Computed values

Crystal  Symmetry  Theory  Average distance between Zn and its 4 nearest neighbours [angstrom]  Average distance between Hg and its 4 nearest neighbours [angstrom]
Al2Ba2Ge2HgZn3  #5  r²SCAN  2.642  2.713
CdZn2HgSe3Te  Cm  r²SCAN  2.531  2.691